Computed values

HfPt4Cu3 in I4/mmm by r2SCAN → (Vxx − Vyy)/Vzz at the Hf site 0.00